DFT results

## monoclinic O9Se3Zn in Cc, No. 9
r2SCAN results
unit-cell volume (52 atoms): 793.5 Å³

## monoclinic ordered Cs0.5Rb1.5TlInTe2 in Pm, No. 6
LDA results
unit cell volume: 469.5 Å³
number of atoms in the cell: 12

## rhombohedral AsAu2Bi in R-3m, No. 166
r2SCAN results
cell volume V (hexagonal axes): 267.0 Å³
number of formula units Z: 3

## rhombohedral Ba2Cr7O14 in R-3m, No. 166
r2SCAN+U results
unit-cell volume (hexagonal axes, 69 atoms): 798.3 Å³

## triclinic AsS4Y in P-1, No. 2
r2SCAN+rVV10 results
cell volume (Z = 2): 294.1 Å³

## tetragonal mercury indium selenide in I-4, No. 82
HSE06+D3 results
volume of the conventional unit cell (Z = 2): 384.9 Å³
volume per atom: 27.49 Å³

## Sr2AuCuAs2 in P-6m2
PBEsol results
unit-cell volume (6 atoms): 138.0 Å³

## WOs2Ir in Cmcm
r2SCAN results
volume of the conventional unit cell: 230.9 Å³
number of atoms in the cell: 16
volume per atom: 14.43 Å³

## V3B2S2 in P-3m1
PBE results
unit-cell volume (Z = 1): 75.88 Å³

## Ta4GeB in P4/mcc
r2SCAN+rVV10 results
conventional cell volume: 180.2 Å³
number of formula units Z: 2
volume per atom: 15.02 Å³

## cubic F48NiSn7Ti8 in Fm-3m, No. 225
PBE0 results
cell volume (256 atoms): 4826 Å³

## Si(SeO3)2 in P-3
r2SCAN results
volume of the conventional unit cell (9 atoms): 119.6 Å³

## Cd2STe in P3m1
Stillinger-Weber (force field) results
unit cell volume: 116.5 Å³
number of atoms in the cell: 4

## AgCdAlTe3 in C2221
r2SCAN+rVV10 results
unit-cell volume (Z = 4): 758.4 Å³

## rhombohedral La4O12Si3 in R-3, No. 148
MACE-MPA-0 (machine-learned potential) results
unit cell volume (hexagonal axes, Z = 3): 634.6 Å³

## monoclinic ordered AgAlS1.5Te0.5 in C2, No. 5
r2SCAN results
unit-cell volume (16 atoms): 373.3 Å³

## trigonal B2NP in P3m1, No. 156
SevenNet-0 (machine-learned potential) results
unit-cell volume (Z = 1): 34.88 Å³

## rhombohedral CaClSTl in R3m, No. 160
LDA results
cell volume (hexagonal axes, Z = 3): 311.8 Å³

## hexagonal CuSe2Ti3Zr3 in P-62m, No. 189
rev-vdW-DF2 results
unit cell volume (Z = 1): 156.6 Å³

## tetragonal O8PbSiZr2 in I-4m2, No. 119
SevenNet-l3i5 (machine-learned potential) results
unit cell volume: 309.8 Å³
number of formula units Z: 2

## A15 AuZr3 in Pm-3n, No. 223
PBEsol results
cell volume: 161.9 Å³
number of atoms in the cell: 8
volume per atom: 20.24 Å³

## cubic Cu4Te4Zr in P-43m, No. 215
r2SCAN results
volume of the unit cell: 224.5 Å³
number of atoms in the cell: 9

## MgZrIrRh in P-42m
HSE06 results
unit cell volume (Z = 4): 257.2 Å³

## orthorhombic AgBiClP in Pmn21, No. 31
PBE+D3(BJ) results
cell volume (Z = 2): 185.3 Å³

## orthorhombic ordered Ge0.375Si0.625 in Cmm2, No. 35
r2SCAN results
conventional cell volume: 336.0 Å³
number of atoms in the cell: 16
volume per atom: 21.00 Å³

## monoclinic ordered Cs2SiAs1.5P0.5 in Cm, No. 8
r2SCANh results
unit cell volume (20 atoms): 706.1 Å³
volume per atom: 35.31 Å³

## 24R-silicon carbide
PBE results
unit cell volume (hexagonal axes): 503.3 Å³
number of formula units Z: 24

## trigonal AlAsGa3N3 in P3m1, No. 156
LDA results
unit-cell volume (8 atoms): 105.9 Å³
volume per atom: 13.24 Å³

## Cu3Au-type Pt3Zn
r2SCAN+rVV10 results
cell volume: 58.47 Å³
number of formula units Z: 1
volume per atom: 14.62 Å³

## Ir2S3 in Pbcn
r2SCAN0 results
conventional cell volume: 310.2 Å³
number of atoms in the cell: 20

## B1 scandium antimonide
LDA results
conventional cell volume (Z = 4): 189.0 Å³

## hexagonal Au5Ba in P6/mmm, No. 191
r2SCAN+rVV10 results
cell volume: 130.7 Å³
number of atoms in the cell: 6